Computed values

[r2SCAN meta-GGA] orthorhombic SnSeS (I212121): ω_max(Γ) of the simulation cell = 337.1 1/cm, mixing energy relative to SnSe2 and SnS2 in the I-42d structure = 2.097 meV per atom
[PET-OMat-S (machine-learned potential)] Ba2Ag2PAs (Amm2): ω_max(Γ) of the simulation cell = 239.5 1/cm
[MACE-MPA-0 (machine-learned potential)] monoclinic CaRu2S5O (Cm) (remark: doubtful: it relaxed to a cell whose proportions differ from the given one's by over 8%): ω_max(Γ) of the simulation cell = 422.3 1/cm, mixing energy relative to CaRu2O6 and CaRu2S6 in the P-31m structure = 38.03 meV per atom
[DFT (PBEsol)] CaHgAs (P-1): ω_max(Γ) of the simulation cell = 197.3 1/cm
[PET-MAD-S 1.6 (machine-learned potential)] MgAg2GeSe4 (Ama2): ω_max(Γ) of the simulation cell = 291.5 1/cm, relative energy vs. I-4 ordering = 12.22 meV per atom
[DFT (PBEsol)] Ag3Co3Se5S (Cm): ω_max(Γ) of the simulation cell = 344.3 1/cm
[SevenNet-0+D3(BJ) (machine-learned potential)] rhombohedral LiAg3TiSe3S (R3m): ω_max(Γ) of the simulation cell = 372.1 1/cm
[r2SCAN meta-GGA] triclinic Ag4C2S5O (P1): ω_max(Γ) of the simulation cell = 1516 1/cm
[DFT-LDA] MoOBr2Cl2 (P1): ω_max(Γ) of the simulation cell = 935.3 1/cm
[MACE-MPA-0 (machine-learned potential)] monoclinic In2SbGaAlAs5 (Cm): ω_max(Γ) of the simulation cell = 334.7 1/cm
[PET-MAD-S 1.6 (machine-learned potential)] Cd2SeS (P3m1): ω_max(Γ) of the simulation cell = 271.0 1/cm
[DFT (PBEsol)] trigonal Si6Ge5C (P31m): ω_max(Γ) of the simulation cell = 678.5 1/cm, mixing energy relative to SiC and SiGe in the P63mc structure = 103.4 meV per atom